Formula; Symmetry; Case; Method; Frequency below which heat is carried in 100 nm grains (50%) [cm-1]; Frequency below which heat is carried in 100 nm grains (90%) [cm-1]
BiPtScO6; P42nm; at 300 K; r²SCAN; 79; 179